DFT results

We ran r2SCAN on TbSnGe in Cmcm and found that its cell volume is 286.6 Å³ and its number of atoms in the cell is 12.
We ran r2SCAN on Li3Ga2BTe2S4 in I-42d and found that its cell volume (Z = 4) is 1013 Å³.
When MnZnSb2O7 in C2 is calculated with PBE, the cell volume (22 atoms) is 329.8 Å³.
When Zn3SeTe2 in Imm2 is calculated with PBEsol, the cell volume is 312.1 Å³, the number of atoms in the cell is 12 and the volume per atom is 26.01 Å³.